{"formula": "MgNi27Si26", "sg": "Pm-3m, No. 221", "xc": "r²SCAN", "cell volume V (54 atoms) [Å³]": 593.5, "volume per atom [Å³]": 10.99}
{"formula": "Ca2ZrSnP4", "sg": "P2/m, No. 10", "xc": "r²SCAN", "cell volume (Z = 1) [Å³]": 176.4, "volume per atom [Å³]": 22.05}